Formula & Space group & System & Method & Remark & Result \\
\hline
CaGe2VO7(001) surface & C2 & terminated by O over Ge, from the bulk band edges & r2SCAN+U & - & surface EA 4.1 eV \\
Pd4Ag2Au3 & C2/m & - & r2SCAN & - & ρλ product along the least favorable axis 13.4 ×10⁻¹⁶ Ω m² \\
GaTe on ZrSe3 & - & - & r2SCAN+rVV10 & - & binding energy per unit area 14.32 meV/Å²; interlayer separation 3.682 angstrom; interface dipole potential step -0.063 eV \\
TlV2SbO8 & Pnma & - & r2SCAN & - & E above hull 0.0 meV per atom; atomisation energy per atom 5.13 eV/atom; ρ_calc 5.10 g/cm³; formation enthalpy with spin-orbit coupling -2.052 eV/atom \\
La2Ni3Ge5 & Ibam & - & r2SCAN & - & interband ε2 at 3 eV 14; interband ε2 at 5 eV 11 \\
TlInP2Se6 & P-1 & - & BLYP & it relaxed far from the starting structure & ΔEf -0.3 eV/atom \\
O as an interstitial at the interface of NiSi0.5Ge0.5(10-1) on Si0.5Ge0.5(111) & - & 1.88×10¹⁴ per cm² & HSE06 & another sort of site lies lower; an idealized interface; the same calculation in r2SCAN failed its lab check & energy difference, bulk interstitial in Si0.5Ge0.5 minus principal interface site 0.55 eV; E(interstitial at interface) − E(main interface site) 0.00 eV; energy difference, bulk interstitial in NiSi0.5Ge0.5 minus principal interface site 3.52 eV \\
Zr4ON3 & Cmmm & - & r2SCAN & - & ΔEf -2.1 eV/atom \\
FeGeF4 & Pmn2_1 & - & r2SCAN+U & - & electron effective mass for density of states calculations 1.2 m₀; conduction-band effective DOS at room temperature 3.2e+19 per cm³; energy offset of the next same-spin conduction band 0.26 eV; mh* 32 m₀; DOS effective mass m*_DOS (holes) 16 m₀; effective density of states in the valence band at room temperature 1.5e+21 per cm³ \\
PrIrIn5 & P4/mmm & - & r2SCAN & - & elastic stiffness constant C11 149 GPa; elastic stiffness constant C12 41.2 GPa; elastic stiffness constant C13 50.2 GPa; elastic stiffness constant C33 135 GPa; elastic stiffness constant C44 40.9 GPa; elastic stiffness constant C66 39.8 GPa \\
Sr3W2O9 & C2/c & N dopant on an O site, site 8f at 0.16 0.01 0.41 & r2SCAN with HSE06 band edges & further charges may be stable & E(3+/-) - E_VBM 2.04 eV; E_CBM - E(3+/-) 2.25 eV \\
glassy Ti0.69Pb0.18Si0.13O1.82 & - & - & r2SCAN with HSE06's shift & a learned potential made the glass & calculated E_Tauc 3.902 eV; refractive index at 633 nm 2.257 \\